DFT results

Formula	Space group	Case	Functional	out-of-plane displacement of outer scandium atoms (positive away from the slab centre) [Å]
Sc6As5Te(1 0 -1) slab	C2/m	Sc termination above Sc4As5Te	r2SCAN	-0.17